1. Ru4Rh3 in I4/mmm: DFT-PBEsol unit cell volume (Z = 2) 187.7 Å³
2. Mg3Zn2Se2Te3 in R3m: hybrid DFT (HSE06) unit cell volume (hexagonal axes, 30 atoms) 871.1 Å³
3. Zn$_{6}$NbHf in P4/mmm: DFT (r2SCAN) unit cell volume (Z = 1) 123.2 Å³
4. Cd$_{3}$CaO$_{4}$ in Pmmm: HSEsol unit cell volume (Z = 1) 102.1 Å³
5. NiPtHf$_{2}$Ge$_{2}$ in P-4m2: DFT (r2SCAN) unit cell volume 106.7 Å³, number of formula units Z 1
6. ScPO$_{3}$ in R3m: DFT (r2SCAN) unit cell volume (hexagonal axes) 213.9 Å³, number of formula units Z 3, volume per atom 14.26 Å³
7. Na$_{2}$RbH$_{3}$ in Immm: hybrid DFT (HSE06) unit cell volume (Z = 2) 222.2 Å³
8. fcc Cs: MS2 unit cell volume (4 atoms) 483.3 Å³
9. Ag$_{3}$AsS$_{4}$ in I-42m: r²SCAN+rVV10 unit cell volume 357.3 Å³, number of formula units Z 2, volume per atom 22.33 Å³
10. cubic CsPbF3 in Pm-3m: DFT-PBE unit cell volume 117.7 Å³, number of formula units Z 1
11. GeSiO$_{4}$ in R-3m: MACE-MPA-0 (machine-learned potential) unit cell volume (hexagonal axes) 691.8 Å³, number of formula units Z 6
12. SnVS$_{4}$ in Cmmm: DFT-PBEsol unit cell volume 241.9 Å³, number of atoms in the cell 12
13. SnCu in R-3m: PET-OMAD-S (machine-learned potential) unit cell volume (hexagonal axes, 6 atoms) 109.4 Å³
14. FeTlBr$_{3}$ in Pnma: SevenNet-0 (machine-learned potential) unit cell volume 585.2 Å³, number of atoms in the cell 20
15. In$_{5}$Mg$_{2}$ in P4/mbm: DFT (r2SCAN) unit cell volume (Z = 2) 342.0 Å³
16. AuNb$_{2}$Hf$_{2}$ in I4/mmm: DFT (r2SCAN) unit cell volume 191.5 Å³, number of formula units Z 2
17. Ag2CaPbBr6 in R3: hybrid DFT (HSE06) unit cell volume (hexagonal axes) 946.6 Å³, number of formula units Z 3
18. SrH$_{2}$ in Fm-3m: PET-MAD-S 1.6 (machine-learned potential) unit cell volume (12 atoms) 198.0 Å³, volume per atom 16.50 Å³
19. W$_{2}$Sc in Fd-3m: DFT-PBE unit cell volume 446.4 Å³, number of formula units Z 8
20. Ca$_{4}$P$_{2}$I in R-3m: DFT (r2SCAN) unit cell volume (hexagonal axes, 21 atoms) 675.4 Å³
21. Al2PSb in R-3m: DFT-PBEsol unit cell volume (hexagonal axes, 12 atoms) 232.0 Å³
22. Zn$_{9}$Pd$_{2}$Ce in I4$_{1}$/amd: DFT (r2SCAN) unit cell volume 758.9 Å³, number of formula units Z 4
23. InF$_{3}$ in R-3c: r²SCAN+rVV10 unit cell volume (hexagonal axes) 335.3 Å³, number of formula units Z 6
24. Pb$_{2}$Cd$_{2}$AsP$_{2}$Sb in C2: DFT-PBEsol unit cell volume 468.9 Å³, number of atoms in the cell 16
25. MgY$_{2}$Te in Cmcm: r²SCAN+rVV10 unit cell volume (16 atoms) 462.1 Å³
26. GeS$_{2}$ in P4$_{2}$/nmc: r²SCAN+rVV10 unit cell volume (Z = 2) 133.0 Å³
27. Cd2HgZnSe4 in Imm2: DFT (r2SCAN) unit cell volume 878.1 Å³, number of formula units Z 4
28. CuS$_{2}$Cl in P2$_{1}$/c: r²SCAN+rVV10 unit cell volume (Z = 4) 342.1 Å³, volume per atom 21.38 Å³
29. NiW$_{9}$C$_{8}$ in P-6m2: DFT (r2SCAN) unit cell volume (18 atoms) 194.6 Å³
30. C54-TiSi$_{2}$: DFT-PBE unit cell volume 340.1 Å³, number of atoms in the cell 24, volume per atom 14.17 Å³
31. SnBiBaF$_{7}$ in R-3: DFT (r2SCAN) unit cell volume (hexagonal axes) 3080 Å³, number of formula units Z 18
32. V$_{2}$CPb in P6$_{3}$/mmc: mBEEF unit cell volume (8 atoms) 112.3 Å³